tetragonal CuPd₄La₂As₃ [P4̄m2, no. 115] by r2SCAN meta-GGA -> interband ε2 (3 eV) 11, interband ε2 (5 eV) 8.0
tetragonal Pt₆MgGe [P4/mmm, no. 123] by r2SCAN meta-GGA -> interband ε2 (0.5 eV) 10, interband ε2 (0.75 eV) 22, interband ε2 (1 eV) 27, interband ε2 (1.25 eV) 29, interband ε2 (1.5 eV) 32, interband ε2 (2 eV) 36
hexagonal Rh₃Zr₅ [P6₃/mcm, no. 193] by r2SCAN meta-GGA -> interband ε2 (0.5 eV) 96, interband ε2 (0.75 eV) 51, interband ε2 (1 eV) 42, interband ε2 (1.25 eV) 39, interband ε2 (1.5 eV) 34, interband ε2 (2 eV) 24
cubic ZnAu₂Zr [Fm3̄m, no. 225] by r2SCAN meta-GGA -> interband ε2 (0.5 eV) 25, interband ε2 (0.75 eV) 29, interband ε2 (1 eV) 27, interband ε2 (1.25 eV) 23, interband ε2 (1.5 eV) 20, interband ε2 (2 eV) 13
hexagonal Bi₂ZnHf₆ [P6̄2m, no. 189] by r2SCAN meta-GGA -> interband ε2 (0.5 eV) 24, interband ε2 (0.75 eV) 28, interband ε2 (1 eV) 29, interband ε2 (1.25 eV) 29, interband ε2 (1.5 eV) 20, interband ε2 (2 eV) 22
monoclinic Ag₅SiTe₆ [C2/m, no. 12] by r²SCAN+rVV10 -> interband ε2 (3 eV) 11, interband ε2 (5 eV) 6.6
Ta2RhAl3 [P63/mmc] by r2SCAN meta-GGA -> interband ε2 (3 eV) 16, interband ε2 (5 eV) 8.4
tetragonal Au₅Sr₂Ge [I4mm, no. 107] by r2SCAN meta-GGA -> interband ε2 (3 eV) 6.4, interband ε2 (5 eV) 4.3